Crystal & Space group & Theory & Result & experiment \\
\hline
O4-type LiCoO₂ & - & r2SCAN+U & density 4.89 g/cm³; energy above competing phases 41 meV/atom & LiCoO2 (R-3m): density 5.03 g/cm³ \\
As1 Ba2 I1 & R-3m, rhombohedral & DFT-PBE & density 4.64 g/cm³; energy above competing phases -127 meV/atom; cohesive energy 3.52 eV/atom & - \\
Ca1 Ge2 Ni2 & I4/mmm, tetragonal & r2SCAN+rVV10 & density 6.22 g/cm³; energy above competing phases -43 meV/atom; cohesive energy 4.60 eV/atom; states at Fermi level 0.58 per eV per atom & - \\
Ba1 O5 Te2 & P2/c, monoclinic & DFT (r2SCAN) & density 5.52 g/cm³; energy above competing phases 53 meV/atom; cohesive energy 4.28 eV/atom & - \\
La2SiB7 & Cmmm & DFT (r2SCAN) & density 5.15 g/cm³; energy above competing phases 83 meV/atom; cohesive energy 6.16 eV/atom; states at Fermi level 0.15 per eV per atom & - \\
Sc7Cl12 & R3 & DFT (r2SCAN) & density 2.82 g/cm³; energy above competing phases 14 meV/atom; cohesive energy 4.40 eV/atom & - \\
Na₆P₄O₁₀·4H₂O & P-1, triclinic & DFT (r2SCAN) & density 2.29 g/cm³; energy above competing phases 72 meV/atom; cohesive energy 4.22 eV/atom & - \\
Cl6 Cu1 Ni1 Tl2 & P4/mmm, tetragonal & DFT (r2SCAN) & density 5.45 g/cm³; energy above competing phases 41 meV/atom; cohesive energy 3.05 eV/atom; states at Fermi level 0.15 per eV per atom & - \\